DFT results

crystal; symmetry; functional; result
V10TaZr; C2/m, no. 12; r2SCAN+SOC; "unit cell volume 346.9 Å³; number of formula units Z 2; volume per atom 14.45 Å³"
Zn2AuZr; Cmcm, no. 63; r2SCAN; cell volume V (Z = 4) 270.7 Å³
In3Zn3Co3Zr2Hf; Imm2, no. 44; HSE06; conventional cell volume (Z = 2) 384.5 Å³
B1 ScN; -; r2SCAN; "unit cell volume 91.77 Å³; number of atoms in the cell 8; volume per atom 11.47 Å³"
SiGe; C2/c, no. 15; GFN1-xTB (tight binding); "cell volume V 369.6 Å³; number of atoms in the cell 16"
GaInSc2O6; R3, no. 146; SevenNet-l3i5 (machine-learned potential); "unit cell volume (hexagonal axes) 352.9 Å³; number of atoms in the cell 30"
Sn5Si3; P-43m, no. 215; PET-OMAD-S (machine-learned potential); "volume of the unit cell 230.0 Å³; number of formula units Z 1"
TeSe2; C2/m; optB86b-vdW; volume of the conventional unit cell (Z = 2) 162.4 Å³